DFT results

crystal & space group & system & method & remark & result \\
\hline
TiNiCo2 & P4/mmm & on the lattice of TiRhCo2 & r²SCAN & doubtful & average DOS within approximately ±0.2 eV of the Fermi level 0.551 states/eV per atom; average Fermi velocity 3.021 10⁵ m/s; spin polarization P close to the Fermi level -86.31 %; G$_{Hill}$ 84.50 GPa; E$_{Hill}$ 213.1 GPa; second-order elastic constant C$_{11}$ 242.2 GPa \\
Au$_3$GdO$_6$(4-3-11) surface & #148 & - & r²SCAN & may be polar & surface energy per unit area 1.14 J/m^2 \\
Al$_4$CuIrCa$_2$ & #38 & - & r²SCAN & - & unscreened Drude ħω_p 4.16 eV; lowest principal unscreened plasma frequency 3.44 eV; lowest bulk plasmon energy 14.35 eV; −ε$_1$/ε$_2$ at 633 nm 0.32; solar absorptance of an opaque sample 40 %; visible light transmittance of a 10 nm film 36 % \\
KNdSiS4 & P21 & - & r²SCAN and r²SCAN+rVV10 & - & largest ω$_{LO}$ among the polar modes 596 cm-1 \\
Ba$_2$CN$_2$O & #166 & - & HSE06+BSE & - & exciton binding energy (lowest direct state) 0.641 eV; lowest dipole-allowed exciton energy 3.558 eV; refractive index at λ = 589 nm from the Bethe–Salpeter equation 1.980 \\
ordered SnTe$_{0.5}$S$_{0.5}$ & #31 & temperature: 900, bands: hse06, carriers: holes, doping: 19 & perturbation theory (r²SCAN) & - & optical dielectric constant (AMSET input) 14.3 \\
RhZr$_2$Y & #71 & - & r²SCAN & - & volume 22.1 A^3/atom \\
HfScSe$_3$ & #12 & - & r²SCAN & - & unscreened Drude ħω_p 3.44 eV; lowest principal unscreened plasma frequency 2.54 eV; lowest bulk plasmon energy 1.56 eV; transparency bandwidth above the plasmon resonance 0.57 eV; solar absorptance of an opaque sample 64 %; visible light transmittance of a 10 nm film 67 % \\
Hf2Zr3Ru4Pt2 & I4/mmm & - & r²SCAN & - & incompressibility 196 GPa \\
Hg$_6$Se$_5$Te & #156 & - & Stillinger-Weber (force field) & - & volume 29.0 A^3/atom \\
Ba2La3Cr3Ti2O15 & Cmmm & - & r²SCAN+U & - & volume 12.1 A^3/atom \\
BaCs$_2$SiO$_4$ & #14 & - & r²SCAN & - & volume 20.5 A^3/atom \\